First-principles data

| Formula | Space group | Functional | Result |
|---|---|---|---|
| PtCoO2 | R-3m | r2SCAN | unit cell volume (hexagonal axes, 12 atoms) 123.3 Å³ |
| strontium nitride | R-3 | r2SCAN | unit cell volume (hexagonal axes) 716.1 Å³; number of formula units Z 6; volume per atom 23.87 Å³ |
| Tl2SrPbI6 | C2/m | r2SCAN | volume of the conventional unit cell 860.1 Å³; number of formula units Z 2 |
| ZrIr | Cmcm | r2SCAN | cell volume (Z = 8) 292.8 Å³ |
| SnIF | P4/nmm | MS2 | unit cell volume (Z = 2) 161.3 Å³ |
| zincblende manganese mononitride | - | PBEsol | unit cell volume 74.42 Å³; number of formula units Z 4 |
| antiperovskite Mg3SbN | - | r2SCAN | volume of the conventional unit cell (Z = 1) 81.95 Å³ |
| Pb2Ge3Si7 | Cm | SevenNet-l3i5 (machine-learned potential) | volume of the unit cell 574.8 Å³; number of formula units Z 2 |
| ordered Hf0.75Ti0.25N | Pm-3m | r2SCAN | unit cell volume 89.28 Å³; number of atoms in the cell 8; volume per atom 11.16 Å³ |
| Si6Ge5Sn | Cm | GFN1-xTB (tight binding) | volume of the unit cell (Z = 2) 566.9 Å³ |
| Hf3S4SeTe | Cm | HSE06+D3 | volume of the unit cell (Z = 2) 448.0 Å³ |
| CdMgSSe | Pmm2 | SevenNet-l3i5 (machine-learned potential) | conventional cell volume (8 atoms) 211.6 Å³; volume per atom 26.45 Å³ |